Simulation summary

- Li2HfO3 in C2/c, holes: HSE06 + spin-orbit coupling thermoelectric power (TEP) at room temperature with doping of 1e+18 per cubic centimetre 580 μV K⁻¹, thermoelectric power (TEP) at room temperature with doping of 1e+19 per cubic centimetre 385 μV K⁻¹, thermoelectric power (TEP) at room temperature with doping of 1e+20 per cubic centimetre 211 μV K⁻¹, thermoelectric power (TEP) at room temperature with doping of 1e+21 per cubic centimetre 121 μV K⁻¹